DFT results

When Rb4GaBr5 in I4 is calculated with r2SCAN+rVV10 shifted to the HSE06 gap, the absorption threshold for vertical transitions at α = 1 μm⁻¹ is 4.40 eV, the calculated offset of the absorption onset above the band gap is 0.02 eV, the absorption threshold for vertical transitions at α = 10 μm⁻¹ is 4.40 eV, the direct optical absorption coefficient α at λ = 589 nm is 0.00 per μm and the η_max of an ideal 0.5 μm thick solar cell (direct transitions only) is 0.0 %.
When tetragonal Co4Ge2Zr in P42/mnm, No. 136 is calculated with r2SCAN, the incompressibility is 172 GPa.
We ran HSE06 on triclinic Lu5O12ScTa in P1, No. 1 and found that its calculated E_gap is 0.0 eV.
When tetragonal Ca8H2OSb4 in I4/mmm, No. 139 is calculated with r2SCAN, the oxygen electric field gradient (Vzz) is 3.62 ×10²¹ V/m², the O quadrupolar asymmetry parameter ηQ is 0.00, the O quadrupolar coupling constant CQ (absolute value) is 2.24 MHz, the highest ν_NQR(O) is 0.672 MHz, the hydrogen electric field gradient (Vzz) is -0.008 ×10²¹ V/m² and the H quadrupolar asymmetry parameter ηQ is 0.00.
We ran r2SCAN+U on triclinic AgF30Fe9Ni in P-1, No. 2 and found that its shear modulus is 35 GPa and its Young's modulus of elasticity is 76 GPa.
When YAg4In in F-43m is calculated with r2SCAN, the ωp is 1.12 eV, the rms Fermi velocity ⟨v_F²⟩^(1/2) is 3.83 ×10⁵ m/s and the interconnect figure of merit ρλ is 185 ×10⁻¹⁶ Ω m².
When Li3Cu4CoO8 in C2/m is calculated with r2SCAN+U, the μ0M is 0.14 T and the spin polarization P at the Fermi energy is 60 %.
We ran r2SCAN on tetragonal BaIn6Ni4 in I-42m, No. 121 and found that its barium electric field gradient (Vzz) is 7.90 ×10²¹ V/m², its Ba quadrupolar asymmetry parameter ηQ is 0.00, its Ba quadrupolar coupling constant CQ (absolute value) is 45.1 MHz, its highest ν_NQR(Ba) is 22.5 MHz, its nickel electric field gradient (Vzz) is -2.39 ×10²¹ V/m² and its Ni quadrupolar asymmetry parameter ηQ is 0.05.
We ran HSE06 on a B-on-Si substitution complexed with a F-on-O substitution in α-quartz silica (remark: B_Si–F_O(-2) has rearranged away from the named sites) and found that its binding energy of the complex (positive = bound) for B_Si¹⁻ + F_O¹⁻ ⇌ (B_Si–F_O)²⁻ is -0.91 eV.
We ran r2SCAN on Ti5Zn2In in I4/mmm (remark: metallic, and in good metals electrons carry most of the heat) and found that its bulk modulus divided by modulus of rigidity is 1.88, its longitudinal sound velocity is 5.62 km/s, its transverse wave speed cT is 3.13 km/s, its Debye velocity is 3.49 km/s, its T_Debye is 405 K and its lower limit of lattice thermal conductivity is 1.0 W m⁻¹ K⁻¹.
When tetragonal CaCl6Pb2 in P42/mnm, No. 136 is calculated with r2SCAN+rVV10, the E_hull is 62 meV per atom, the E_coh per atom is 3.66 eV atom⁻¹, the D_calc is 3.94 g/cm³ and the energy of formation including the spin-orbit interaction is -1.778 eV atom⁻¹.
When monoclinic Ba12Pt5Rh in C2/m, No. 12 is calculated with r2SCAN+rVV10, the single-crystal elastic constant C46 is -2.1 GPa.
When brezinaite (Cr3S4) is calculated with r2SCAN, the incompressibility is 76 GPa.
We ran r2SCAN + SOC on orthorhombic Ag2CaGeSe4 in I222, No. 23 (remark: The undoped crystal's own electrons and holes change the coefficient by 10 μV/K or more up to 10¹⁸ per cm³ at 300 K, up to 10¹⁹ at 600 K and up to 10¹⁹ at 900 K, and the second set's often at heavier doping and lower temperature too. Those values hang on the gap, and on giving electrons and holes the same relaxation time. r2SCAN usually makes a gap too narrow. HSE06 gives these bands a gap of 0.63 eV) and found that its S_undoped(300 K) is -16 μV K⁻¹, its S_undoped(600 K) is -7 μV K⁻¹ and its S_undoped(900 K) is -1 μV K⁻¹.
We ran r2SCAN+rVV10 on triclinic H10Mn3N4O2S8Sb4 in P-1, No. 2 and found that its average Bader volume of Mn is 11.1 Å3, its average Bader volume of Sb is 24.4 Å3, its average Bader volume of O is 14.6 Å3, its average Bader volume of N is 11.6 Å3, its average Bader volume of H is 3.1 Å3 and its average Bader volume of S is 27.6 Å3.
We ran r2SCAN+U shifted to the HSE06 gap on monoclinic FeMn3Nb8O24 in P2, No. 3 and found that its refractive index n along [010] at λ = 589 nm is 2.35, its n(589 nm) nearly ⊥ bc is 2.45 and its index of refraction at 589 nm for light polarized 3° from the c-axis is 2.49.